Sr2ZnN2 (I4/mmm) | r2SCAN | heat capacity at 50 K and constant volume: 28.5 J/(mol K) | heat capacity at 100 K and constant volume: 65.0 J/(mol K) | heat capacity at 200 K and constant volume: 95.5 J/(mol K) | heat capacity at 298 K and constant volume: 107.5 J/(mol K) | heat capacity at 600 K and constant volume: 119.5 J/(mol K) | heat capacity at 1000 K and constant volume: 122.5 J/(mol K)
Co2Zn3 (I4/mmm), double counting: fixed, bands: r2scan, kelvin: 600 | r2SCAN+DMFT at 600 K with a fixed double counting | DMFT magnetic-ion character of the band-edge states (lesser of the two edge values, 0 if there is no gap or a broad band defines it): 0.00 % | electronic heat capacity coefficient by DMFT: 23.5 mJ/(mol K²)
Mo3Co3Cu (R3m), pressurized to 8 GPa | PBEsol+DMFT | γ: 26.726 mJ/(mol K²)
V16SiC4 (C2/m) | r2SCAN | ΔE_hull: 36 meV/atom | cohesive energy of the solid: 5.62 eV per atom | D(EF): 0.66 per eV per atom | bare Sommerfeld coefficient: 32.6 mJ/(mol K²) | density: 6.14 g cm⁻³
Pt4AuZn (P4/mmm) | r2SCAN | ΔE_hull: 65 meV/atom | cohesive energy of the solid: 4.79 eV per atom | D(EF): 0.62 per eV per atom | bare Sommerfeld coefficient: 8.70 mJ/(mol K²) | density: 18.91 g cm⁻³ | formation energy with SOC: -0.184 eV per atom
Ni3Pd2Cu (C2/m) | r2SCAN | ΔE_hull: 56 meV/atom | cohesive energy of the solid: 4.33 eV per atom | D(EF): 0.88 per eV per atom | bare Sommerfeld coefficient: 12.42 mJ/(mol K²) | density: 10.2 g cm⁻³
MoPd2 (I4/mmm) | PBEsol+DMFT | γ: 6.105 mJ/(mol K²)
Hf2Zr3Rh (Cmmm) | r2SCAN | ΔE_hull: 68 meV/atom | cohesive energy of the solid: 6.14 eV per atom | D(EF): 1.01 per eV per atom | bare Sommerfeld coefficient: 14.28 mJ/(mol K²) | density: 9.68 g cm⁻³ | formation energy with SOC: -0.267 eV per atom
YNiGa2 (Cmcm) | PBEsol+DMFT | γ: 3.612 mJ/(mol K²)
SnN2S2 (C2/m) | r2SCAN+rVV10 | heat capacity at 50 K and constant volume: 44.0 J/(mol K) | heat capacity at 100 K and constant volume: 75.0 J/(mol K) | heat capacity at 200 K and constant volume: 101.0 J/(mol K) | heat capacity at 298 K and constant volume: 108.5 J/(mol K) | heat capacity at 600 K and constant volume: 115.5 J/(mol K) | heat capacity at 1000 K and constant volume: 119.0 J/(mol K)
LaInGe (Cmcm) | r2SCAN | ΔE_hull: 46 meV/atom | cohesive energy of the solid: 4.12 eV per atom | D(EF): 0.36 per eV per atom | bare Sommerfeld coefficient: 2.52 mJ/(mol K²) | density: 7.00 g cm⁻³
InAl2Sb3 (Imm2) | PET-OMAD-S (machine-learned potential) | lowest zone-center optical phonon frequency (negative if imaginary): 46.88 1/cm | mean coefficient of linear thermal expansion at room temperature: 4.116 ×10⁻⁶ K⁻¹ | macroscopic Grüneisen parameter at room temperature: 0.456 | constant-pressure heat capacity at room temperature: 139.86 J/(mol K) | entropy S at T = 298.15 K: 221.46 J/(mol K)
VPd2Cu (P4/mmm) | r2SCAN | lowest zone-center optical phonon frequency (negative if imaginary): 105.0 1/cm | mean coefficient of linear thermal expansion at room temperature: 11.44 ×10⁻⁶ K⁻¹ | macroscopic Grüneisen parameter at room temperature: 2.221 | constant-pressure heat capacity at room temperature: 98.92 J/(mol K) | entropy S at T = 298.15 K: 134.60 J/(mol K)
CoPdPt2 (R-3m) | r2SCAN | ΔE_hull: 31 meV/atom | cohesive energy of the solid: 5.15 eV per atom | D(EF): 0.82 per eV per atom | bare Sommerfeld coefficient: 7.76 mJ/(mol K²) | density: 16.14 g cm⁻³ | formation energy with SOC: -0.095 eV per atom
Pd2CuGa (Fm-3m) | r2SCAN | ΔE_hull: 16 meV/atom | cohesive energy of the solid: 4.21 eV per atom | D(EF): 0.40 per eV per atom | bare Sommerfeld coefficient: 3.80 mJ/(mol K²) | density: 10.49 g cm⁻³
BaPbScTaO6 (R3m) | r2SCAN, harmonic, at constant volume | constant-volume heat capacity at 298 K (r2SCAN, harmonic approximation): 205 J/(mol K)
TiPdNiGa (F-43m) | PBEsol | lowest zone-center optical phonon frequency (negative if imaginary): 89.85 1/cm | mean coefficient of linear thermal expansion at room temperature: 13.62 ×10⁻⁶ K⁻¹ | macroscopic Grüneisen parameter at room temperature: 2.478 | constant-pressure heat capacity at room temperature: 99.92 J/(mol K) | entropy S at T = 298.15 K: 150.04 J/(mol K)
LiCrUS4 (Imma) | r2SCAN | ΔE_hull: 46 meV/atom | cohesive energy of the solid: 4.67 eV per atom | D(EF): 0.03 per eV per atom | bare Sommerfeld coefficient: 0.56 mJ/(mol K²) | density: 4.67 g cm⁻³ | formation energy with SOC: -1.479 eV per atom
Mn2CuZn12 (Pmmm) | r2SCAN | ΔE_hull: 80 meV/atom | cohesive energy of the solid: 1.87 eV per atom | D(EF): 0.30 per eV per atom | bare Sommerfeld coefficient: 10.8 mJ/(mol K²) | density: 7.20 g cm⁻³
Nb3Mo5 (Im-3m) | PBEsol | lowest zone-center optical phonon frequency (negative if imaginary): 161.6 1/cm | mean coefficient of linear thermal expansion at room temperature: 5.001 ×10⁻⁶ K⁻¹ | macroscopic Grüneisen parameter at room temperature: 1.521 | constant-pressure heat capacity at room temperature: 189.28 J/(mol K) | entropy S at T = 298.15 K: 229.44 J/(mol K)
Li2Ni3F8 (C2/m) | harmonic phonons (r2SCAN, with PBEsol+U's Born charges) | band-edge frequency ratio f_upper/f_lower of the first phononic bandgap calculated with r2SCAN (1 if no gap exists): 1 | r2SCAN ZPE: 56.5 meV/atom | harmonic vibrational entropy at 298 K from r2SCAN: 272 J/(mol K) | constant-volume heat capacity at 298 K (r2SCAN, harmonic approximation): 266 J/(mol K)
Y4NiGa3 (Pmm2) | r2SCAN, harmonic | harmonic vibrational entropy at 298 K from r2SCAN: 312.8 J/(mol K) | max. phonon frequency at q = 0 (r2SCAN, without NAC): 204 1/cm | frequency of the most unstable phonon mode from r2SCAN (negative, or 0 if all modes are stable): 0 1/cm | lowest Γ-point optical phonon frequency (r2SCAN, negative if imaginary): 54 1/cm | first moment of the normalized r2SCAN phonon density of states: 127 1/cm | r2SCAN ZPE: 23.7 meV/atom
Sc5RuIr4 (P4/mmm) | r2SCAN | ΔE_hull: 14 meV/atom | cohesive energy of the solid: 6.53 eV per atom | D(EF): 0.20 per eV per atom | bare Sommerfeld coefficient: 4.7 mJ/(mol K²) | density: 11.04 g cm⁻³ | formation energy with SOC: -1.017 eV per atom
Sr2Pt3In5 (Cmc21) | r2SCAN | ΔE_hull: 35 meV/atom | cohesive energy of the solid: 4.01 eV per atom | D(EF): 0.50 per eV per atom | bare Sommerfeld coefficient: 11.7 mJ/(mol K²) | density: 9.60 g cm⁻³ | formation energy with SOC: -0.729 eV per atom